First-principles data

Task: estimate the DFT-r2SCAN result for TcNd<sub>2</sub>N<sub>3</sub> (Immm).
Answer: bulk modulus B<sub>0</sub> 175 GPa

Q: What does DFT-r2SCAN give for Bi<sub>2</sub>Pt<sub>4</sub>Ti<sub>3</sub>Sb<sub>2</sub> (I-42m)?
A: The bulk modulus B<sub>0</sub> is 124 GPa.

Q: What does r2SCAN+U give for Fe3AsO6 (R3)?
A: The bulk modulus B<sub>0</sub> is 28 GPa.

Q: What does DFT-r2SCAN give for GdNi2B2C (I4/mmm)?
A: The bulk modulus B<sub>0</sub> is 190 GPa.